## Si5Ge2Sn3 (Cm)
RPBE results
calculated Eg: 0.00 eV

## FeTeSe (Pmn2_1)
r2SCAN results
optical dielectric constant: 19.02
min. optical phonon freq.: 125 cm^-1
highest optical phonon frequency for q → 0 including the nonanalytic term: 322 cm^-1
maximum principal refractive index n_max: 4.61
average Fe BEC: -4.33 e

## LiMg2Ga (Fm-3m), (110) surface plane, thickness t = 4.6 Å
r2SCAN results
remark: doubtful
near-Fermi-level density of states (DOS, window half-width ≈ 0.2 eV): 0.251 states/eV per atom

## U4C2N (R-3m)
r2SCAN results
mass density: 14.68 g/cm³
energy of cohesion: 6.47 eV/atom
electronic density of states at the Fermi level N(EF): 1.607 per eV per atom